{"compound": "RhPdGe2", "space_group": "Pmc21", "method": "r2SCAN", "resistivity at 300 K (a) [μΩ cm]": 27, "resistivity at 300 K (b) [μΩ cm]": 83, "resistivity at 300 K (c) [μΩ cm]": 56}
{"compound": "Ni₂Pt", "space_group": "Cmcm", "method": "PBEsol", "resistivity at 300 K (a) [μΩ cm]": 3.4, "resistivity at 300 K (b) [μΩ cm]": 4.8, "resistivity at 300 K (c) [μΩ cm]": 4.9}
{"compound": "Pd5SnP", "space_group": "P4/mmm", "method": "PBEsol + SOC", "resistivity at 300 K (a) [μΩ cm]": 20, "resistivity at 300 K (c) [μΩ cm]": 17}
{"compound": "YSn₂", "space_group": "Cmcm", "method": "PBEsol + SOC", "resistivity at 300 K (a) [μΩ cm]": 23, "resistivity at 300 K (b) [μΩ cm]": 26, "resistivity at 300 K (c) [μΩ cm]": 16}
{"compound": "Rh₂Si", "space_group": "Pnma", "method": "r2SCAN", "resistivity at 300 K (a) [μΩ cm]": 60, "resistivity at 300 K (b) [μΩ cm]": 63, "resistivity at 300 K (c) [μΩ cm]": 42}
{"compound": "Y₅SbP₄", "space_group": "R3̄m", "method": "PBEsol + SOC", "resistivity at 300 K (a) [μΩ cm]": 24, "resistivity at 300 K (c) [μΩ cm]": 140}
{"compound": "BaNiZn₂", "space_group": "Cmcm", "method": "r2SCAN", "resistivity at 300 K (a) [μΩ cm]": 21, "resistivity at 300 K (b) [μΩ cm]": 66, "resistivity at 300 K (c) [μΩ cm]": 26}
{"compound": "Zr2Al4C5", "space_group": "R-3m", "method": "r2SCAN", "resistivity at 300 K (a) [μΩ cm]": 42, "resistivity at 300 K (c) [μΩ cm]": 190}
{"compound": "LaAgSb2", "space_group": "P4/nmm", "method": "PBEsol + SOC", "resistivity at 300 K (a) [μΩ cm]": 20, "resistivity at 300 K (c) [μΩ cm]": 160}
{"compound": "Sr₂Pd₄ZnSi₃", "space_group": "P4̄m2", "method": "r2SCAN", "resistivity at 300 K (a) [μΩ cm]": 35, "resistivity at 300 K (c) [μΩ cm]": 56}
{"compound": "CaAu", "space_group": "Cmcm", "method": "r2SCAN", "resistivity at 300 K (a) [μΩ cm]": 22, "resistivity at 300 K (b) [μΩ cm]": 19, "resistivity at 300 K (c) [μΩ cm]": 10}
{"compound": "CaRu2P2", "space_group": "I4/mmm", "method": "r2SCAN", "resistivity at 300 K (a) [μΩ cm]": 22, "resistivity at 300 K (c) [μΩ cm]": 16}
{"compound": "NbMo₅", "space_group": "Cmmm", "method": "r2SCAN", "resistivity at 300 K (a) [μΩ cm]": 5.4, "resistivity at 300 K (b) [μΩ cm]": 5.9, "resistivity at 300 K (c) [μΩ cm]": 5.8}
{"compound": "Sr₂Ni₃CuSi₂", "space_group": "P3m1", "method": "r2SCAN", "resistivity at 300 K (a) [μΩ cm]": 7.2, "resistivity at 300 K (c) [μΩ cm]": 410}
{"compound": "HfTa₂C₃", "space_group": "Immm", "method": "PBEsol + SOC", "resistivity at 300 K (a) [μΩ cm]": 15, "resistivity at 300 K (b) [μΩ cm]": 16, "resistivity at 300 K (c) [μΩ cm]": 17}
{"compound": "NiRu3Al4", "space_group": "Pmmm", "method": "r2SCAN", "resistivity at 300 K (a) [μΩ cm]": 11, "resistivity at 300 K (b) [μΩ cm]": 7.7, "resistivity at 300 K (c) [μΩ cm]": 10}
{"compound": "ZnTi₄N₃", "space_group": "P6₃/mmc", "method": "r2SCAN", "resistivity at 300 K (a) [μΩ cm]": 60, "resistivity at 300 K (c) [μΩ cm]": 88}
{"compound": "MnRh₃Ga₂", "space_group": "P3̄m1", "method": "PBEsol", "resistivity at 300 K (a) [μΩ cm]": 9.1, "resistivity at 300 K (c) [μΩ cm]": 12}
{"compound": "SnNb3S6", "space_group": "P6322", "method": "r2SCAN", "resistivity at 300 K (a) [μΩ cm]": 52, "resistivity at 300 K (c) [μΩ cm]": 830}